Calculated properties

Within r²SCAN+U, Sr3FeSn2O9 [P-3m1] is found to have an energy above the hull (EAH) of 58 meV per atom, a Fermi-level density of states of 0.07 per eV per atom, a γ_band of 2.4 mJ/(mol K²), a mass per unit volume of 6.07 g/cm3 and a ΔEf with SOC of -2.398 eV per atom.

Within r²SCAN+rVV10, Ba3Rh intermetallic [Cmcm, #63] is found to have an energy above the hull (EAH) of 42 meV per atom, a cohesive energy per atom of 3.27 eV per atom, a Fermi-level density of states of 0.74 per eV per atom, a γ_band of 6.96 mJ/(mol K²) and a mass per unit volume of 5.09 g/cm3.